First-principles data

lithium barium protactinium sulfide LiBa₄Pa₃S₁₂ in Im3̄m, no. 229 by r2SCAN+rVV10 => electron effective mass mn* (density of states) 16 m_0, effective density of states in the conduction band at room temperature 1.5e+21 cm⁻³, energy separation to the next conduction band 0.00 eV, hole effective mass mp* 0.85 m_0, m*_DOS,h 2.8 m_0, effective valence band density of states (300 K) 1.1e+20 cm⁻³
intermetallic CaLaRh₂In₄ in Amm2, no. 38 by DFT (r2SCAN) => reflectivity at 450 nm 48 %, reflectivity at 550 nm 46 %, reflectivity at 633 nm 50 %, reflectivity at 650 nm 50 %
intermetallic Ti₂RuAl in P4/mmm, no. 123 by DFT (r2SCAN) => CIELAB lightness L* 79, CIELAB a* 0.00, yellowness (b*) 1, CIELAB chroma 1
scandium tin nitride Sc₂Sn₃N₄ in P3̄m1, no. 164 by hybrid DFT (HSE06) (remark: doubtful: it includes the strain energy of another functional's geometry) => ΔHf -0.58 eV atom⁻¹
barium gold phosphide BaAuP in P2₁3, no. 198 by r2SCAN+rVV10 => EFG tensor eigenvalue Vzz for Ba 0.78 ×10²¹ V/m², asymmetry parameter η of the Ba EFG tensor 0.00, absolute value of the nuclear quadrupole coupling constant of barium 4.43 MHz, maximum barium nuclear quadrupole resonance (NQR) frequency 2.21 MHz, EFG tensor eigenvalue Vzz for P -6.04 ×10²¹ V/m², asymmetry parameter η of the P EFG tensor 0.00
intermetallic PtCu₃Zn₆ in P2₁/m, no. 11 by DFT (r2SCAN) => closest Cu–Zn contact distance 2.53 Å, Zn–Zn nearest-neighbor distance 2.55 Å, closest Pt–Zn contact distance 2.58 Å
lanthanum magnesium germanide La₂MgGe₃ in Pnma, no. 62 by DFT (r2SCAN) => average QTAIM atomic volume of La 24.1 Å3, average QTAIM atomic volume of Mg 7.2 Å3, average QTAIM atomic volume of Ge 32.0 Å3
C23H14O in P-1 by r2SCAN+rVV10 => energy above the convex hull 164 meV/atom, cohesive energy per atom 5.62 eV atom⁻¹, crystallographic density Dx 1.45 g/cc
cobalt silicide Co₂Si₃ in Pcca, no. 54 by G0W0@r2SCAN => G0W0 electron lifetime at 2 eV 7.8 fs, inelastic mean free path (IMFP) of 2 eV electrons from G₀W₀ 3.1 nm, inelastic mean free path (IMFP) of 5 eV electrons from G₀W₀ 1.55 nm, τh at 2 eV (G₀W₀) 5.8 fs, inelastic scattering length of holes at 2 eV in the G0W0 approximation 0.5 nm
YO in P-3m1 by r2SCAN+rVV10 => me* 0.68 m_0
Sc2YN3 in Pmmn by DFT (r2SCAN) => polycrystalline transverse sound velocity 5.508 km/s, Debye characteristic temperature from elastic data 778.8 K
Ge₃S₅Te in P31m, no. 157 by hybrid DFT (HSE06) (remark: doubtful: it includes the strain energy of another functional's geometry) => ΔHf -0.14 eV atom⁻¹